Calculated properties

Ba2Pt2Zn in Immm; DFT (r2SCAN); barium 5d density of states at the Fermi energy per eV per barium atom: 0.72; platinum 5d density of states at the Fermi energy per eV per platinum atom: 0.19; zinc 3d density of states at the Fermi energy per eV per zinc atom: 0.009
Y2Pt2BiSb in Pm; DFT (r2SCAN); yttrium 4d density of states at the Fermi energy per eV per yttrium atom: 0.006; platinum 5d density of states at the Fermi energy per eV per platinum atom: 0.00; bismuth 6s density of states at the Fermi energy per eV per bismuth atom: 0.00; bismuth 6p density of states at the Fermi energy per eV per bismuth atom: 0.002; antimony 5s density of states at the Fermi energy per eV per antimony atom: 0.00; antimony 5p density of states at the Fermi energy per eV per antimony atom: 0.002
ZrCoIn5 in P4/mmm; DFT (r2SCAN); zirconium 4d density of states at the Fermi energy per eV per zirconium atom: 0.76; cobalt 3d density of states at the Fermi energy per eV per cobalt atom: 0.77; indium 5s density of states at the Fermi energy per eV per indium atom: 0.046; indium 5p density of states at the Fermi energy per eV per indium atom: 0.18
Ba2Pd3CuSb4 in P-4m2; DFT (r2SCAN); barium 5d density of states at the Fermi energy per eV per barium atom: 0.39; palladium 4d density of states at the Fermi energy per eV per palladium atom: 0.35; copper 3d density of states at the Fermi energy per eV per copper atom: 0.16; antimony 5s density of states at the Fermi energy per eV per antimony atom: 0.050; antimony 5p density of states at the Fermi energy per eV per antimony atom: 0.58
RbCoNbS3 in P21/m; DFT (r2SCAN); cobalt 3d density of states at the Fermi energy per eV per cobalt atom: 0.21; niobium 4d density of states at the Fermi energy per eV per niobium atom: 0.20; sulfur 3p density of states at the Fermi energy per eV per sulfur atom: 0.017
ordered Sc7Zr0.5Ti0.5 in Amm2; DFT (r2SCAN); scandium 3d density of states at the Fermi energy per eV per scandium atom: 0.73; zirconium 4d density of states at the Fermi energy per eV per zirconium atom: 0.85; titanium 3d density of states at the Fermi energy per eV per titanium atom: 1.14
WRh5Ga4 in P4/mmm; DFT (r2SCAN); tungsten 5d density of states at the Fermi energy per eV per tungsten atom: 0.69; rhodium 4d density of states at the Fermi energy per eV per rhodium atom: 0.44; gallium 4s density of states at the Fermi energy per eV per gallium atom: 0.037; gallium 4p density of states at the Fermi energy per eV per gallium atom: 0.13
Nb3CrB7 in Cmcm; DFT (r2SCAN); niobium 4d density of states at the Fermi energy per eV per niobium atom: 0.51; chromium 3d density of states at the Fermi energy per eV per chromium atom: 0.89; boron 2p density of states at the Fermi energy per eV per boron atom: 0.068
Mg4Zn5 in I4/mmm; DFT (r2SCAN); zinc 3d density of states at the Fermi energy per eV per zinc atom: 0.005
Sr2Ni3CuSn4 in P-4m2; DFT (r2SCAN); strontium 4d density of states at the Fermi energy per eV per strontium atom: 0.44; nickel 3d density of states at the Fermi energy per eV per nickel atom: 0.54; copper 3d density of states at the Fermi energy per eV per copper atom: 0.12; tin 5s density of states at the Fermi energy per eV per tin atom: 0.035; tin 5p density of states at the Fermi energy per eV per tin atom: 0.45
Sr2Ag4In3Sn in P-4m2; DFT (r2SCAN); strontium 4d density of states at the Fermi energy per eV per strontium atom: 0.52; silver 4d density of states at the Fermi energy per eV per silver atom: 0.061; indium 5s density of states at the Fermi energy per eV per indium atom: 0.061; indium 5p density of states at the Fermi energy per eV per indium atom: 0.68; tin 5s density of states at the Fermi energy per eV per tin atom: 0.069; tin 5p density of states at the Fermi energy per eV per tin atom: 0.38
CrMn2Rh in P4/mmm; DFT (r2SCAN); chromium 3d density of states at the Fermi energy per eV per chromium atom: 0.33; manganese 3d density of states at the Fermi energy per eV per manganese atom: 0.12; rhodium 4d density of states at the Fermi energy per eV per rhodium atom: 0.19